At the vdW-DF-C09 level, hexagonal N2NbTi in P-6m2 shows a volume of the conventional unit cell of 40.74 Å³ and a number of formula units Z of 1.

According to DFT-PBEsol, triclinic B2ClLaO4 in P-1 has a volume of the conventional unit cell of 212.6 Å³ and a number of formula units Z of 2.